DFT results

formula  space group  functional  result
Ca2MoO4F  C2/m  r2SCAN+U  n(Mo 4d) per atom summed over filled states 3.5; centroid of the occupied Mo 4d PDOS (E_VBM = 0) -4.06 eV; n(O 2p) per atom summed over filled states 5.0; centroid of the occupied O 2p PDOS (E_VBM = 0) -2.84 eV; n(F 2p) per atom summed over filled states 5.8; centroid of the occupied F 2p PDOS (E_VBM = 0) -4.21 eV
NbMnAs  Pnma  r2SCAN  n(Nb 4d) per atom summed over filled states 4.5; centre of gravity of the occupied Nb 4d states with respect to the Fermi energy -2.87 eV; n(Mn 3d) per atom summed over filled states 5.8; centre of gravity of the occupied Mn 3d states with respect to the Fermi energy -2.50 eV; n(As 4s) per atom summed over filled states 1.5; centre of gravity of the occupied As 4s states with respect to the Fermi energy -12.90 eV
K2Co(CO3)2·4H2O  P2_1/c  r2SCAN+U+rVV10  n(K 3p) per atom summed over filled states 6.0; centroid of the occupied K 3p PDOS (E_VBM = 0) -11.90 eV; n(Co 3d) per atom summed over filled states 7.2; centroid of the occupied Co 3d PDOS (E_VBM = 0) -2.11 eV; n(H 1s) per atom summed over filled states 0.4; centroid of the occupied H 1s PDOS (E_VBM = 0) -7.74 eV
MgTeO4  P2_1/c  r2SCAN  n(Te 5s) per atom summed over filled states 0.7; centroid of the occupied Te 5s PDOS (E_VBM = 0) -9.93 eV; n(Te 5p) per atom summed over filled states 1.3; centroid of the occupied Te 5p PDOS (E_VBM = 0) -5.90 eV; n(O 2p) per atom summed over filled states 5.1; centroid of the occupied O 2p PDOS (E_VBM = 0) -2.72 eV